DFT results

compound, space group, system, method, remark, result
Tl2K2S3, C2/m, -, r2SCAN+rVV10, -, conduction-band density-of-states effective mass 1.2 mₑ; electron effective density of states (Nc) at 300 K 3.1e+19 cm^-3; ΔE to next CB 0.96 eV; hole effective mass 0.93 mₑ; hole density-of-states effective mass 2.6 mₑ; 300 K effective density of valence-band states N_V 1.1e+20 cm^-3
Ba2SiSe4, P21/m, "neutral Ba vacancy, site 2e at 0.3 0.25 0.58, Ba-rich", r2SCAN+rVV10, -, energy of formation with atoms fixed at their unrelaxed positions 7.49 eV
Cd3BeTe4, I-42m, holes, r2SCAN with spin–orbit coupling, -, thermopower S with 1e+18 carriers/cm³ at 900 K 628 μV K⁻¹; thermopower S with 1e+19 carriers/cm³ at 900 K 430 μV K⁻¹; thermopower S with 1e+20 carriers/cm³ at 900 K 240 μV K⁻¹; thermopower S with 1e+21 carriers/cm³ at 900 K 94 μV K⁻¹
ThAl4C4, I4/m, "temperature: 900, bands: hse06, carriers: electrons, doping: 19", "strained cells' levels (r2SCAN, without spin-orbit coupling)", -, CBM deformation potential E_def 3.3 eV
Al3Sc12Y, P4/mmm, -, DFT-r2SCAN, -, mean atoms-in-molecules (AIM) charge on Sc 0.66 e; mean atoms-in-molecules (AIM) charge on Al -2.37 e
CoYGe3, I4mm, -, DFT-r2SCAN, -, EFG tensor eigenvalue V_zz for Y 0.27 ×10²¹ V/m²; EFG asymmetry parameter η at the Y site 0.00; EFG tensor eigenvalue V_zz for Co -2.66 ×10²¹ V/m²; EFG asymmetry parameter η at the Co site 0.00; absolute value of the nuclear quadrupole coupling constant of cobalt 27.0 MHz; highest NQR transition frequency for Co 5.78 MHz
CdY2Ge2, P4/mbm, -, r2SCAN with spin–orbit coupling, "The undoped crystal's own electrons and holes change the coefficient by 10 μV/K or more up to 10²¹ per cm³ at 300 K, up to 10²¹ at 600 K and up to 10²¹ at 900 K, and the second set's often at heavier doping and lower temperature too. Those values, of which some even have their sign reversed, hang on the overlap, and on giving electrons and holes the same relaxation time. r2SCAN can close a real gap. HSE06 gives these bands no gap", Seebeck coefficient S of the undoped material at 300 K -1 μV K⁻¹; Seebeck coefficient S of the undoped material at 600 K 1 μV K⁻¹; Seebeck coefficient S of the undoped material at 900 K 6 μV K⁻¹
InAg2BS4, I-4, small electron polaron, DFT-r2SCAN, no self-trapped carrier was found, polaron stabilization energy 0.00 eV
Ir3ScSi7, R-3c, mobile electrons, HSE06 with spin–orbit coupling, -, maximum power factor per unit relaxation time (PF/τ) at 300 K 10 ×10¹⁰ W/(m K² s); maximum power factor per unit relaxation time (PF/τ) at 600 K 26 ×10¹⁰ W/(m K² s); maximum power factor per unit relaxation time (PF/τ) at 900 K 33 ×10¹⁰ W/(m K² s)
Y2Se, Cmcm, -, DFT-r2SCAN, -, magnetic moment per atom 0.0 Bohr magnetons per atom
CaMgZn2In, I-4m2, -, DFT (LDA), doubtful: it relaxed to a cell whose proportions differ from the given one's by over 8%, min. optical phonon freq. at Γ (imag. as negative) 97.84 cm⁻¹
TaP, I41md, "uniaxial [110] strain of +1.6%, laterally clamped", DFT (LDA), -, strain energy per atom 5.743 meV per atom; longitudinal stress in uniaxial tension (+) or compression (−) 7.662 GPa
OsSm3, Pnma, -, DFT-r2SCAN, -, mean atoms-in-molecules (AIM) charge on Sm 0.86 e; mean atoms-in-molecules (AIM) charge on Os -2.59 e
LiEuPS4, I41/acd, -, DFT-HSE06, -, theoretical smallest direct gap 2.51 eV
TiCuTeO6, C2/c, -, r2SCAN shifted to the HSE06 gap, -, n(589 nm) nearly ⊥ ab 2.09; n_b(589 nm) 2.15; 589 nm refractive index along an indicatrix axis inclined at 5° to a 2.22
Zr32N43, P-1, -, DFT-r2SCAN, -, calculated density 5.71 g/cm^3; energy above the lowest-energy combination of other phases 49 meV per atom; E_coh 6.92 eV atom⁻¹; DOS at the Fermi level 0.16 per eV per atom
VCeF6, C2/m, -, DFT-HSE06, -, theoretical band gap 2.9 eV
AlFe2YSr2O7, Ima2, -, DFT-r2SCAN, -, mean local plus induced spin moment per Fe atom 3.87 Bohr magnetons
IrZnSr2O6, P-1, -, DFT-r2SCAN, -, critical temperature for antiferromagnetic order 60 K; magnetic transition temperature (MFA) 102 K; Weiss temperature θ_W -225 K; magnon bandwidth W 31 meV; largest spin-wave velocity 19 km s⁻¹; minimum spin-wave velocity 6.4 km s⁻¹
Th3Ce3O11, Pm, -, DFT-HSE06, -, maximum absolute local magnetic moment on Ce (atomic-sphere integration) 0.88 Bohr magnetons
Ga2SrGe2O8, P21/c, "Si_{Ga}, on the 4e position, fractional coordinates 0.07, 0.69, 0.05", DD-RSH-CAM, further charges may be stable, charge-state transition level (+/-) referenced to the VBM 7.06 eV; charge-state transition level (+/-) under the CBM 0.55 eV
ScRu2B3, Cmcm, -, DFT-r2SCAN, -, mean interband ε″ (800–2500 nm) 20
Na3YC3O9, Ama2, -, DFT-r2SCAN, signs depend on the cell's orientation, second-order NLO tensor element d33 1.26 pm/V; second-order NLO tensor element d31 -0.98 pm/V; second-order NLO tensor element d32 -0.26 pm/V
PuMnKS3, Cmcm, -, r2SCAN+rVV10 shifted to the HSE06 gap, -, refractive index in the long-wavelength limit 2.20; electronic dielectric constant 4.82; index of refraction n for 589 nm light 2.32; birefringence in the long-wavelength limit 0.257; birefringence at 589 nm 0.360; lowest photon energy with direct absorption coefficient α_dir ≥ 1 μm⁻¹ 2.62 eV